Simulation summary

## tetragonal ZrTi2V (P4/mmm)
DFT (r2SCAN) results
mean combined spin moment of each V atom and the polarization it induces: 3.21 μ_B

## O3-NaScO2, temp. 600 K
DFT (r2SCAN) results
median vg of heat-carrying phonons along the κ_max direction: 3.3 km s⁻¹
κ-weighted median phonon lifetime for transport along the most conductive direction: 1.1 ps

## rhombohedral CsInO2 (R-3m)
r2SCAN+D4 results
static εr: 13.3

## tetragonal SrCaSb (I4/mmm)
r2SCAN with spin–orbit coupling results
remark: The undoped crystal's own electrons and holes change the coefficient by 10 μV/K or more up to 10¹⁸ per cm³ at 300 K, up to 10²⁰ at 600 K and up to 10²¹ at 900 K, and the second set's often at heavier doping and lower temperature too. Those values, of which some even have their sign reversed, hang on the gap, and on giving electrons and holes the same relaxation time. r2SCAN usually makes a gap too narrow
equilibrium electron-hole pair density of the undoped crystal at 300 K: 2.2e+17 per cm³
equilibrium electron-hole pair density of the undoped crystal at 600 K: 1.4e+19 per cm³
equilibrium electron-hole pair density of the undoped crystal at 900 K: 6.8e+19 per cm³